Simulation summary

With PBEsol, we obtain for InNi₂Co (space group I4̄m2, no. 119) (remark: another spin order may be lower) a net magnetic moment per formula unit of 1.80 μB. With r2SCAN+U, we obtain for HgNiPuO6 (space group C2/c) a net magnetic moment per formula unit of 0.00 μB.